* Zr5Rh6Zn (space group Immm): r2SCAN meta-GGA unscreened Drude plasma energy 3.78 eV, lowest unscreened intraband plasma energy over electric-field directions 2.94 eV, ħω of the lowest plasmon 12.79 eV, solar-weighted absorptance of an optically thick sample 44 %, visible light transmission (VLT) through a 10 nm film 34 %, spectral width of the indefinite-permittivity range 0.00 eV
* TiMo6 (space group R-3m): r2SCAN meta-GGA unscreened Drude plasma energy 6.18 eV, lowest unscreened intraband plasma energy over electric-field directions 5.77 eV, ħω of the lowest plasmon 11.17 eV, plasmonic quality factor −ε1/ε2 at 633 nm 0.12, solar-weighted absorptance of an optically thick sample 33 %, visible light transmission (VLT) through a 10 nm film 14 %
* Ba2Al2Si3 (space group C2/m): r2SCAN meta-GGA unscreened Drude plasma energy 1.79 eV, lowest unscreened intraband plasma energy over electric-field directions 1.08 eV, ħω of the lowest plasmon 11.88 eV, solar-weighted absorptance of an optically thick sample 58 %, visible light transmission (VLT) through a 10 nm film 31 %, spectral width of the indefinite-permittivity range 0.00 eV
* Ru2GaAl (space group Fm-3m): r2SCAN meta-GGA unscreened Drude plasma energy 7.27 eV, ħω of the lowest plasmon 2.08 eV, above-plasmon transparency window width 0.00 eV, plasmonic quality factor −ε1/ε2 at 633 nm 0.72, solar-weighted absorptance of an optically thick sample 32 %, visible light transmission (VLT) through a 10 nm film 60 %
* AgAu2Zn6 (space group C2/m): r2SCAN meta-GGA unscreened Drude plasma energy 8.38 eV, lowest unscreened intraband plasma energy over electric-field directions 7.88 eV, ħω of the lowest plasmon 11.73 eV, plasmonic quality factor −ε1/ε2 at 633 nm 0.87, solar-weighted absorptance of an optically thick sample 20 %, visible light transmission (VLT) through a 10 nm film 20 %
* CaPtGa3 (space group I4mm): r2SCAN meta-GGA unscreened Drude plasma energy 6.04 eV, lowest unscreened intraband plasma energy over electric-field directions 5.86 eV, ħω of the lowest plasmon 13.84 eV, plasmonic quality factor −ε1/ε2 at 633 nm 0.79, solar-weighted absorptance of an optically thick sample 32 %, visible light transmission (VLT) through a 10 nm film 27 %
* AgCu2TeS (space group P21/m): r2SCAN meta-GGA unscreened Drude plasma energy 2.78 eV, lowest unscreened intraband plasma energy over electric-field directions 1.88 eV, ħω of the lowest plasmon 1.74 eV, above-plasmon transparency window width 0.00 eV, solar-weighted absorptance of an optically thick sample 61 %, visible light transmission (VLT) through a 10 nm film 69 %
* ScZr2Al6 (space group P6/mmm): r2SCAN meta-GGA unscreened Drude plasma energy 4.35 eV, lowest unscreened intraband plasma energy over electric-field directions 2.70 eV, ħω of the lowest plasmon 16.18 eV, solar-weighted absorptance of an optically thick sample 46 %, visible light transmission (VLT) through a 10 nm film 27 %, spectral width of the indefinite-permittivity range 0.00 eV
* YZnSn (space group P63/mmc): r2SCAN meta-GGA unscreened Drude plasma energy 2.22 eV, lowest unscreened intraband plasma energy over electric-field directions 1.66 eV, ħω of the lowest plasmon 13.73 eV, solar-weighted absorptance of an optically thick sample 47 %, visible light transmission (VLT) through a 10 nm film 21 %, spectral width of the indefinite-permittivity range 0.01 eV